* 3R-tungsten(IV) sulfide, S_W: r²SCAN+rVV10 with HSE06 band edges (1−/0) defect level above the top of the valence band 0.75 eV, (1−/0) defect level below the bottom of the conduction band 0.86 eV, (2−/1−) defect level above the top of the valence band 1.30 eV, (2−/1−) defect level below the bottom of the conduction band 0.31 eV
* Sc₂Mn₆O₉ [P3̄1m, No. 162], ion: Cu, by: interstitial, directions: 1: HSE06 (on a learned potential's structures, which DFT didn't relax again where its forces were small, with any size correction from that potential's own relaxations, and in HSE06's lattice) HSE06 migration barrier of interstitial Cu along the lowest-energy path 4.23 eV
* LaRh6As4 [P-6m2]: DFT-r2SCAN C11 290 GPa, C12 137 GPa, C13 141 GPa, C33 264 GPa, C44 41.7 GPa
* Nb₃SIBr₃Cl₃ [P3m1, No. 156]: r²SCAN+rVV10 computed E_gap 1.0 eV
* Al2NP [Pmc21], (110) surface, 12.0 Å film: HISS (remark: doubtful: it includes the strain energy of another functional's geometry) γ_surf 0.9 J m⁻²
* In4NP2As [R3m], at 2 GPa: DFT-PBEsol mean atomic volume 23 Å3/atom
* kesterite-type ZnAg₂GeS₄: DFT-r2SCAN lowest q = 0 optical phonon frequency ν_opt (minus sign if imaginary) 30.74 cm^-1, mean electronic dielectric constant ε∞ 6.480, orientationally averaged refractive index in the long-wavelength limit 2.546
* Au (001) on rhombohedral perovskite-structured LaAlO₃ (101̄4): r²SCAN+rVV10 (remark: this method failed a lab check: a work of adhesion's change between two substrates) separation work 0.94 J m⁻², W_adh (upper limit 2 × metal surface energy) 0.94 J m⁻², contact angle 109 °
* Mg₄La [Immm, No. 71]: DFT-r2SCAN imaginary dielectric function ε2 (interband only) at 0.5 eV 78, imaginary dielectric function ε2 (interband only) at 0.75 eV 64, imaginary dielectric function ε2 (interband only) at 1 eV 53, imaginary dielectric function ε2 (interband only) at 1.25 eV 37, imaginary dielectric function ε2 (interband only) at 1.5 eV 33, imaginary dielectric function ε2 (interband only) at 2 eV 17
* V₇Sb₃O₂₄ [P1, No. 1]: r²SCAN+U incompressibility 34 GPa
* C₂₂H₃₂S₄ [P1̄, No. 2]: DFT-HSE06 computed E_gap 2.6 eV
* Al₇BN₈ [Cm, No. 8], Hf_Al, Wyckoff 4b, (x, y, z) = (0.34, 0.24, 0.17): DFT-HSE06 free-to-bound emission linewidth at 300 K (hole capture in charge state 0) 0.73 eV
* NaKPH [P3m1, No. 156]: RPA@r²SCAN formation energy per atom -0.4 eV/atom
* Al₃Zr₃Sc₂ [Pm, No. 6]: DFT-r2SCAN occupation n_3d per Sc atom 1.8, scandium 3d band centre (filled states only, Fermi level at zero) -1.39 eV, occupation n_4d per Zr atom 3.2, zirconium 4d band centre (filled states only, Fermi level at zero) -1.46 eV, occupation n_3p per Al atom 2.4, aluminum 3p band centre (filled states only, Fermi level at zero) -2.09 eV
* Sr2RhZn4Ga3 [P-4m2]: DFT-r2SCAN worst-axis resistivity scaling figure of merit ρ0 × λ 47.8 ×10⁻¹⁶ Ω m²
* Fe₈ZrYB₂ [P6/mmm, No. 191]: DFT-r2SCAN orbital-resolved DOS at EF for Y 4d (eV⁻¹ per Y atom) 0.26, orbital-resolved DOS at EF for Zr 4d (eV⁻¹ per Zr atom) 0.75, orbital-resolved DOS at EF for Fe 3d (eV⁻¹ per Fe atom) 0.49, orbital-resolved DOS at EF for B 2p (eV⁻¹ per B atom) 0.22